Simulation summary

1. La<sub>2</sub>Zn<sub>5</sub>Al (space group Cmcm): r2SCAN meta-GGA La-5d N(E<sub>F</sub>) per eV per La atom 1.00, La-4f N(E<sub>F</sub>) per eV per La atom 0.10, Zn-3d N(E<sub>F</sub>) per eV per Zn atom 0.009, Al-3p N(E<sub>F</sub>) per eV per Al atom 0.67